Simulation summary

When InSbO₃ in No. 160 is calculated with hybrid DFT (HSE06), the unit cell volume (hexagonal axes, 15 atoms) is 237.9 Å³.
When Li₇Cu in No. 65 is calculated with HISS, the cell volume V (16 atoms) is 298.1 Å³ and the volume per atom is 18.63 Å³.
We ran r2SCAN+U on Ba₁₆LaSc₇Mo₈O₄₈ in No. 139 and found that its volume of the conventional unit cell is 2251 Å³ and its number of formula units Z is 2.
We ran r2SCAN+rVV10 on ZnSnSiO₅ in No. 52 and found that its conventional cell volume (Z = 8) is 862.1 Å³ and its volume per atom is 13.47 Å³.